Calculated properties

As2 Ca1 Pb1 Zn1 (P-3m1) by rev-vdW-DF2 -> unit-cell volume (Z = 2) 250.9 Å³
β1-K2ThF6 by DFT-r2SCAN -> volume of the conventional unit cell (Z = 1) 142.3 Å³
chiolite Na5Al3F14 by DFT-r2SCAN -> unit-cell volume 499.0 Å³, number of atoms in the cell 44, volume per atom 11.34 Å³
caustic potash (Cmc2_1) by r2SCAN+rVV10 -> volume of the conventional unit cell 158.8 Å³, number of formula units Z 4
half-Heusler ZrPdSn by PET-MAD-S 1.6+D3(BJ) (machine-learned potential) -> cell volume (12 atoms) 252.7 Å³, volume per atom 21.06 Å³
moissanite-6H (carborundum) by r2SCAN+rVV10 -> unit-cell volume 123.6 Å³, number of formula units Z 6
C4 O2 Se4 (P2_1/c) by HSE06+D3 -> volume of the unit cell (20 atoms) 408.3 Å³
ordered AlP0.5As0.5 (R-3m) by DFT-r2SCAN -> volume of the unit cell (hexagonal axes, 24 atoms) 410.7 Å³, volume per atom 17.11 Å³
Cd6 Se5 Te1 (P1) by PET-OMat-S (machine-learned potential) -> unit-cell volume (Z = 1) 329.3 Å³
TiIrCuAl5 (P3m1) by DFT-r2SCAN -> unit cell volume 122.7 Å³, number of formula units Z 1
AgAu2Sn (Pmm2) by DFT (LDA) -> unit-cell volume (Z = 2) 142.6 Å³
La1 Sc2 Te4 (Cmcm) by r2SCAN+rVV10 -> cell volume V (Z = 4) 837.5 Å³, volume per atom 29.91 Å³
At6 C3 In2 Lu4 (C2/m) by rev-vdW-DF2 -> unit cell volume (30 atoms) 794.7 Å³
Ca2 O6 Te1 Zr1 (R3) by DFT-r2SCAN -> unit cell volume (hexagonal axes, 30 atoms) 411.6 Å³
Co2 Ru1 Ta1 (P4/mmm) by DFT-PBEsol -> unit cell volume 50.09 Å³, number of atoms in the cell 4, volume per atom 12.52 Å³
Al1 P4 Y3 (Pm-3m) by DFT-r2SCAN -> volume of the unit cell 174.5 Å³, number of formula units Z 1
Ca5 Ga2 P4 (Cmce) by DFT-PBEsol -> unit cell volume 1154 Å³, number of atoms in the cell 44
silver cobaltite (R-3m) by PET-OMAD-S (machine-learned potential) -> unit-cell volume (hexagonal axes, 12 atoms) 128.2 Å³, volume per atom 10.69 Å³
Pb1 S3 Th1 (P2_1/m) by MACE-MPA-0+D3(BJ) (machine-learned potential) -> conventional cell volume 248.2 Å³, number of atoms in the cell 10
rhombohedral PbZrO3 (R3m) by vdW-DF-cx -> unit cell volume (hexagonal axes) 218.4 Å³, number of formula units Z 3
Mo5 Nb1 W2 (I4/mmm) by DFT-r2SCAN -> unit cell volume 255.2 Å³, number of atoms in the cell 16
At4 La3 Se3 Te1 Y1 (Cm) by PET-MAD-S 1.6+D3(BJ) (machine-learned potential) -> unit-cell volume (24 atoms) 920.8 Å³, volume per atom 38.36 Å³
ordered NiSn0.2Ge0.2Si0.6 (Cmc2_1) by DFT-r2SCAN -> cell volume 532.0 Å³, number of atoms in the cell 40
As1 Li1 Ru1 Zr1 (F-43m) by SCAN+rVV10 -> volume of the unit cell (16 atoms) 235.0 Å³, volume per atom 14.69 Å³
Mo1 Nb3 O8 (C222) by DFT-PBEsol -> cell volume V 274.5 Å³, number of formula units Z 2, volume per atom 11.44 Å³
Mg4CdTe5 (Cm) by HSE06+D3 -> cell volume V 645.6 Å³, number of atoms in the cell 20
Co6 Ga2 S3 Se6 (F222) by DFT-r2SCAN -> volume of the conventional unit cell 1425 Å³, number of formula units Z 4
O6 Pb2 Ti1 (P4_2/mnm) by r2SCAN+U+rVV10 -> unit cell volume (18 atoms) 228.1 Å³
C1 Ge1 O4 (C2) by DFT-PBE -> unit cell volume 347.3 Å³, number of atoms in the cell 24, volume per atom 14.47 Å³
La3LuAg4O4 (I4mm) by DFT-r2SCAN -> volume of the unit cell 487.6 Å³, number of formula units Z 2
Al2 Ba2 Cd1 O6 (C2/m) by HISS -> volume of the unit cell 341.8 Å³, number of atoms in the cell 22
Cs2IrCl4Br2 (I4/mmm) by DFT-r2SCAN -> cell volume 567.6 Å³, number of formula units Z 2, volume per atom 31.53 Å³